Computed values

Calculations on Y3RhIr2In2Sn (space group Amm2, orthorhombic) with r²SCAN yield an yttrium 4d density of states at the Fermi energy per eV per yttrium atom of 0.70, a rhodium 4d density of states at the Fermi energy per eV per rhodium atom of 0.49, an iridium 5d density of states at the Fermi energy per eV per iridium atom of 0.43, an indium 5s density of states at the Fermi energy per eV per indium atom of 0.034, an indium 5p density of states at the Fermi energy per eV per indium atom of 0.57 and a tin 5s density of states at the Fermi energy per eV per tin atom of 0.033.

With r²SCAN, we obtain for Ba2Cu3Au (space group Fmmm, orthorhombic) a barium 5d density of states at the Fermi energy per eV per barium atom of 0.55, a copper 3d density of states at the Fermi energy per eV per copper atom of 0.051 and a gold 5d density of states at the Fermi energy per eV per gold atom of 0.038.

With r²SCAN, we obtain for Hf2TiPd2Cu2As4 (space group Pm, monoclinic) a hafnium 5d density of states at the Fermi energy per eV per hafnium atom of 0.74, a titanium 3d density of states at the Fermi energy per eV per titanium atom of 1.10, a palladium 4d density of states at the Fermi energy per eV per palladium atom of 0.21, a copper 3d density of states at the Fermi energy per eV per copper atom of 0.090, an arsenic 4s density of states at the Fermi energy per eV per arsenic atom of 0.015 and an arsenic 4p density of states at the Fermi energy per eV per arsenic atom of 0.14.

Calculations on Sr2P (space group R-3m, rhombohedral) with r2SCAN+rVV10 yield a strontium 4d density of states at the Fermi energy per eV per strontium atom of 0.28 and a phosphorus 3p density of states at the Fermi energy per eV per phosphorus atom of 0.075.

Calculations on Sc2HfCo2 (space group Cmmm, orthorhombic) with r²SCAN yield a scandium 3d density of states at the Fermi energy per eV per scandium atom of 0.61, a hafnium 5d density of states at the Fermi energy per eV per hafnium atom of 0.37 and a cobalt 3d density of states at the Fermi energy per eV per cobalt atom of 0.19.

Calculations on Ti2Pd3Pt3 (space group P63/mmc, hexagonal) with r²SCAN yield a titanium 3d density of states at the Fermi energy per eV per titanium atom of 0.27, a palladium 4d density of states at the Fermi energy per eV per palladium atom of 0.14 and a platinum 5d density of states at the Fermi energy per eV per platinum atom of 0.16.

Calculations on Sr2MnCrO6 (space group Fm-3m) with r2SCAN+U yield a strontium 4d density of states at the Fermi energy per eV per strontium atom of 0.027, a manganese 3d density of states at the Fermi energy per eV per manganese atom of 0.017, a chromium 3d density of states at the Fermi energy per eV per chromium atom of 0.88 and an oxygen 2p density of states at the Fermi energy per eV per oxygen atom of 0.15.

Calculations on Zn2MnAl3S8 (space group R-3m, rhombohedral) with r²SCAN yield a zinc 3d density of states at the Fermi energy per eV per zinc atom of 0.006, a manganese 3d density of states at the Fermi energy per eV per manganese atom of 0.67, an aluminum 3p density of states at the Fermi energy per eV per aluminum atom of 0.005 and a sulfur 3p density of states at the Fermi energy per eV per sulfur atom of 0.18.